Simulation summary

1. Th₂CuAuAl₆ (P4mm): r2SCAN colour CIELAB (L*) 80, colour CIELAB (a*) 2, colour CIELAB (b*) -2, colour CIELAB (C*) 3
2. ordered Cs₁.₅Na₀.₅HgF₄ (P-3m1): HSE06 theoretical least direct gap 4.74 eV, theoretical band gap with spin-orbit coupling 4.63 eV, theoretical least direct gap with spin-orbit coupling 4.65 eV
3. SrZnPH (P4/nmm): r2SCAN field gradient Vzz (Sr) 2.04 ×10²¹ V/m², field gradient's asymmetry (Sr) 0.00, quadrupole coupling size (Sr) 15.1 MHz, highest NQR line (Sr) 2.51 MHz, field gradient Vzz (Zn) -0.60 ×10²¹ V/m², field gradient's asymmetry (Zn) 0.00
4. tetragonal WSi₂(101)/hexagonal AlN(0001)A interface, lattice match 2: r2SCAN+rVV10 (remark: this method failed a lab check: work of separation) work of separation 2.84 J/m²